La$_{5}$Ge$_{3}$P (space group P6$_{3}$/mcm) by the learned potential PET-MAD (at r²SCAN's structures) -> ML-potential formation energy E$_{form}$ -1.061 eV per atom, E − E(mixture or other trial) by ML potential 93 meV atom⁻¹, pressure predicted by a machine-learning interatomic potential for the DFT-relaxed cell -1.1 GPa